When La<sub>6</sub>SbAs<sub>3</sub>Te<sub>2</sub> in C2/m is calculated with r2SCAN+rVV10, the average Bader volume per La atom is 23.8 Å³, the average Bader volume per Sb atom is 43.4 Å³, the average Bader volume per As atom is 36.3 Å³ and the average Bader volume per Te atom is 42.4 Å³.